DFT results

According to PBEsol, ZrWGe2 (space group P-6m2) has a lowest optical phonon frequency at Γ (imaginary shown as negative) of 132.4 cm⁻¹.

At the MACE-MPA-0 (machine-learned potential) level, TiTaNbC3 (space group I4mm) shows a lowest optical phonon frequency at Γ (imaginary shown as negative) of 144.5 cm⁻¹.

According to PBEsol, tetragonal C2 P1 Sc2 (space group I4/mmm, #139) has a lowest optical phonon frequency at Γ (imaginary shown as negative) of -245.6 cm⁻¹.

At the PET-OMat-S (machine-learned potential) level, monoclinic Sb1 Sc1 Se1 Te2 (space group Cm, #8) shows a lowest optical phonon frequency at Γ (imaginary shown as negative) of 40.87 cm⁻¹.

At the LDA level, Ti (space group P6/mmm) (at 6 GPa) shows a lowest optical phonon frequency at Γ (imaginary shown as negative) of 136.6 cm⁻¹.

At the PBEsol level, orthorhombic H2 Nb1 Sc1 (space group Pmmm, #47) (ε_[100] = +0.8%, uniaxial) shows a lowest optical phonon frequency at Γ (imaginary shown as negative) of 140.1 cm⁻¹.

At the r2SCAN level, rhombohedral Ge2 Ta1 Zr1 (space group R-3m, #166) shows a lowest optical phonon frequency at Γ (imaginary shown as negative) of 123.6 cm⁻¹.

According to PBEsol, cubic perovskite CsCaF3 (at p = 4 GPa) has a lowest optical phonon frequency at Γ (imaginary shown as negative) of 103.4 cm⁻¹, a lattice thermal conductivity at 300 K, averaged over x, y and z of 2.720 W/m·K and a direction-averaged lattice contribution to the thermal conductivity at 300 K with every element isotopically pure of 2.731 W/m·K.

According to SevenNet-0 (machine-learned potential), tetragonal C2 Mo1 Si1 (space group P-4m2, #115) has a lowest optical phonon frequency at Γ (imaginary shown as negative) of 161.2 cm⁻¹.

According to r2SCAN, trigonal C2 Mo1 N1 Zr2 (space group P3m1, #156) has a lowest optical phonon frequency at Γ (imaginary shown as negative) of 113.7 cm⁻¹.

At the GFN1-xTB (tight binding) level, hexagonal ordered Mo0.5W0.5S2 (space group P-6m2, #187) ((0001) biaxial strain, ε∥ = +2%, ε⊥ = 0) (remark: doubtful: it relaxed to a cell whose proportions differ from the given one's by over 8%) shows a lowest optical phonon frequency at Γ (imaginary shown as negative) of 20.67 cm⁻¹.

According to SevenNet-0 (machine-learned potential), trigonal Ag1 Al3 Cu1 (space group P3m1, #156) has a lowest optical phonon frequency at Γ (imaginary shown as negative) of 71.93 cm⁻¹.

At the LDA level, BaTiO3 (space group Pm-3m) shows a lowest optical phonon frequency at Γ (imaginary shown as negative) of -149.0 cm⁻¹.

At the MACE-MPA-0 (machine-learned potential) level, WMo3N4 (space group P-6m2) shows a lowest optical phonon frequency at Γ (imaginary shown as negative) of 102.9 cm⁻¹.

According to MACE-MPA-0 (machine-learned potential), cubic Ru1 Si1 W1 (space group F-43m, #216) has a lowest optical phonon frequency at Γ (imaginary shown as negative) of 204.7 cm⁻¹.

At the GFN1-xTB (tight binding) level, tetragonal B2 N1 P1 (space group P-4m2, #115) shows a lowest optical phonon frequency at Γ (imaginary shown as negative) of 387.7 cm⁻¹.